Simulation summary

Task: estimate the HSE06 hybrid DFT result for C15 HfZn2 (Fd-3m).
Answer: ΔEf -0.2 eV atom⁻¹

Task: estimate the r2SCAN meta-GGA result for TaVB (P42/mnm).
Answer: ΔEf 0.0 eV atom⁻¹

Task: estimate the r2SCAN+rVV10 result for Sn3Te2S10 (C2/m).
Answer: ΔEf -0.3 eV atom⁻¹

Q: What does r2SCAN meta-GGA give for Mg2CuScS4 (I-42m)?
A: The ΔEf is -1.5 eV atom⁻¹.

Q: What does DFT (PBEsol) give for CaMnAlF7 (P2/m)?
A: The ΔEf is -3.2 eV atom⁻¹.

Q: What does rev-vdW-DF2 give for TaW2ReS8 (Cm)?
A: The ΔEf is -0.9 eV atom⁻¹.

Q: What does r2SCAN+U give for KBaTiF6 (C2/c)?
A: The ΔEf is -3.7 eV atom⁻¹.

Task: estimate the r2SCAN meta-GGA result for CaY2AlN (P4/mmm).
Answer: ΔEf -1.0 eV atom⁻¹